According to r²SCAN, Sc3CoCu (space group Fmmm, orthorhombic) has a plasma frequency of 2.50 eV, a rms Fermi velocity of 2.65 ×10⁵ m/s, a resistivity times mean free path of 22.3 ×10⁻¹⁶ Ω m², a lowest plasma frequency of 2.15 eV, a highest plasma frequency of 2.74 eV and a resistivity times mean free path along best axis of 19.1 ×10⁻¹⁶ Ω m².
At the r²SCAN+rVV10 level, Ba3Ag2S4 (space group C2/m, monoclinic) shows an electron density of states mass of 0.38 m_e, an effective density of conduction states at 300 K of 5.8e+18 per cm³, a distance to the next conduction band of 0.54 eV, a hole mass of 1.3 m_e, a hole density of states mass of 2.5 m_e and an effective density of valence states at 300 K of 9.8e+19 per cm³.